Y2Co2CIn2 [C2/m, #12] was studied in PBEsol+DMFT, where its largest lasting moment of a d shell in the paramagnet equals 0.138 μB, its largest instantaneous moment of a d shell equals 1.452 μB and its mass enhancement of the quasiparticles equals 1.207.

Within r2SCAN meta-GGA, PdHoGe [Pmmn, #59] is found to have a mean Bader basin volume (Ho) of 15.9 Å³, a mean Bader basin volume (Pd) of 21.4 Å³ and a mean Bader basin volume (Ge) of 19.9 Å³.

Within PBEsol+DMFT at 600 K with a fixed double counting, paramagnetic, Pd9Pb [P4/mmm] (double counting: fixed, bands: pbesol, kelvin: 600) is found to have a paramagnet's gap by DMFT of 0.0 eV, a mass enhancement by DMFT of 1.20, an electronic heat capacity coefficient γ by DMFT, per formula unit of 29.6 mJ/(mol K²), a paramagnet's largest lasting local moment along one axis by DMFT of 0.10 μB and a largest instantaneous local moment along one axis by DMFT of 0.75 μB.

Within HSE06 hybrid DFT, ZnRh2Hf [P4/mmm, #123] is found to have a lowest optical phonon at the zone centre (negative if imaginary) of 127.7 cm⁻¹.

Within r2SCAN meta-GGA, Pd3Y2Ge5 [Ibam, #72] is found to have a colour CIELAB (L*) of 78, a colour CIELAB (a*) of 1, a colour CIELAB (b*) of 3 and a colour CIELAB (C*) of 3.

Within GGA-PBEsol, Cu4SnTe4 [I-42m] is found to have a lowest optical phonon at the zone centre (negative if imaginary) of 48.50 cm⁻¹.

Within r2SCAN meta-GGA, MoCr2Nb2Ta [Cmmm, #65] (biaxial ε∥ = +2.4%, (010) plane) is found to have a lowest optical phonon at the zone centre (negative if imaginary) of 56.31 cm⁻¹.

Within r2SCAN with HSE06 band edges, Zr on Sc's site in Sc3GaO6 [R-3] (in the growth that favours it most) (remark: further charges may be stable) is found to have a formation energy with Fermi level at valence band top (charge +1) of -3.38 eV and a formation energy with Fermi level at valence band top (charge 0) of 2.04 eV.

the a-Zr0.7Al0.3O1.85/4H-SiC insulator-semiconductor interface was studied in r2SCAN with hybrid band edges (remark: a learned potential made the glass), where its hole barrier equals 2.21 eV.

Within r2SCAN+U, TiV5(PO4)6 [P1] is found to have an energy above hull of 32 meV/atom and a density of 3.34 g/cm³.

Ag4Mg3 [I4/mmm, #139] was studied in r2SCAN meta-GGA, where its resistivity times mean free path along worst axis equals 11.1 ×10⁻¹⁶ Ω m².

Within HSE06 hybrid DFT, TlCuTe [P-6m2] is found to have a calculated band gap of 0.00 eV.

Within PET-MAD-S 1.6+D3(BJ) (machine-learned potential), VLiNaKTe4 [I-4, #82] (remark: without LO-TO splitting) is found to have a highest zone-center phonon of 322 cm-1.

the In2Y5O2 (010) surface [Imma, #74] was studied in r2SCAN meta-GGA, where its surface energy equals 0.92 J/m2.

Zn5Rh6Cr [Cmmm, #65] was studied in r2SCAN meta-GGA, where its density equals 10.35 g/cm³, its energy above competing phases equals 2 meV/atom, its cohesive energy equals 4.03 eV/atom and its states at Fermi level equals 0.46 per eV per atom.

SnCdAsP [Cc, #9] was studied in r2SCAN+rVV10 and r2SCAN (remark: signs depend on the cell's orientation), where its piezoelectric stress coefficient (e11) equals -0.05 C/m², its piezoelectric stress coefficient (e12) equals -0.02 C/m², its piezoelectric stress coefficient (e13) equals -0.02 C/m², its piezoelectric stress coefficient (e15) equals -0.09 C/m², its piezoelectric stress coefficient (e24) equals 0.10 C/m² and its piezoelectric stress coefficient (e26) equals 0.04 C/m².

Within r2SCAN+rVV10 shifted to the HSE06 gap, C15H17N3O4S [P21, #4] is found to have an onset of direct absorption at 1 per μm of 3.91 eV, a calculated onset above band gap of 0.01 eV, an onset of direct absorption at 10 per μm of 5.16 eV, a direct absorption at 589 nm of 0.00 per μm and an efficiency of an ideal solar cell 0.5 μm thick by direct absorption of 0.1 %.

Zn3PdHf4 [P4/mmm, #123] was studied in r2SCAN meta-GGA, where its permittivity at 633 nm (ε1) equals -2.0 and its permittivity at 633 nm (ε2) equals 24.

Within r2SCAN meta-GGA, ScPtCa2O6 [P21/c, #14] is found to have a mean on site force constant (Ca) of 105 N/m, a mean on site force constant (Pt) of 732 N/m, a mean on site force constant (Sc) of 208 N/m and a mean on site force constant (O) of 182 N/m.

Within r2SCAN meta-GGA, xenotime YPO4 [I41/amd] is found to have an electron Frohlich coupling of 3.75, an electron polaron binding of 283 meV, an electron polaron mass of 3.9 m_e, a hole Frohlich coupling of 5.40, a hole polaron binding of 424 meV and a mean longitudinal polar phonon of 71 meV.

Rh4La8Ca [C2/m, #12] was studied in r2SCAN meta-GGA, where its plasma frequency equals 1.82 eV, its rms Fermi velocity equals 2.37 ×10⁵ m/s, its resistivity times mean free path equals 37.8 ×10⁻¹⁶ Ω m², its lowest plasma frequency equals 1.62 eV, its highest plasma frequency equals 1.96 eV and its resistivity times mean free path along best axis equals 32.7 ×10⁻¹⁶ Ω m².

Within r2SCAN+U+rVV10, Fe2O(CO3)2 [C2/c] is found to have a nearest neighbours (C–O) of 1.27 Å and a nearest neighbours (Fe–O) of 1.78 Å.

Within HSE06 with spin–orbit coupling, MoNiP2 [P63/mmc] is found to have a undoped conductivity over relaxation time (300 K) of 230 ×10¹⁸ per Ω m s, a undoped conductivity over relaxation time (600 K) of 230 ×10¹⁸ per Ω m s and a undoped conductivity over relaxation time (900 K) of 230 ×10¹⁸ per Ω m s.

Ba2LaInS5 [Cmc21] was studied in r2SCAN and r2SCAN+rVV10, where its static dielectric constant equals 14.3.